First-principles data

crystal & symmetry & method & remark & mixing energy relative to MnIr$_5$ and ReIr$_5$ in the Cmmm structure [meV per atom] \\
\hline
MnReIr10 & C2/m & revTPSS & doubtful: it includes the strain energy of another functional's geometry & -5.071 \\